Simulation summary

mullite-type Al5O6(BO3) by GW (G₀W₀@r2SCAN) => calculated E_g (direct) 8.35 eV, quasiparticle residue at the top of the valence band 0.81, quasiparticle renormalization factor Z at the CBM 0.88
Zr3O3N2 in Cmc21, #36 by r2SCAN => calculated E_g (direct) 3.28 eV
vanadium(IV) selenide in Fmm2, #42 by HSE06 => calculated E_g (direct) 0.89 eV
CsLaSnBr6 in P312 by r2SCAN+rVV10 => calculated E_g (direct) 3.36 eV, calculated band gap with SOC 3.25 eV
TlAgTeCl6 in P312 by r2SCAN+rVV10 => calculated E_g (direct) 2.51 eV, calculated band gap with SOC 2.00 eV
Ca2SnVO6 in P21/c, #14 by HSE06 => calculated E_g (direct) 2.83 eV, calculated band gap with SOC 2.76 eV
NaMnBr2Cl in Cmcm by HSE06 => calculated E_g (direct) 4.48 eV
MgScAlO4 in P2/m, #10 by HSE06 => calculated E_g (direct) 5.95 eV
AgCuInGaTe4 in I-4, #82 by HSE06 => calculated E_g (direct) 1.11 eV, calculated band gap with SOC 0.87 eV
Zr2Se3S3 in Pm by HSE06 => calculated E_g (direct) 1.54 eV, calculated band gap with SOC 1.28 eV
C18H15ClN2O2S in P-1, #2 by HSE06 => calculated E_g (direct) 3.87 eV, calculated band gap with SOC 3.81 eV
orthorhombic cesium lead tribromide in Pnma, #62, r2SCAN+rVV10 optimized structure by HSE06 with spin-orbit coupling => calculated E_g (direct) 1.50 eV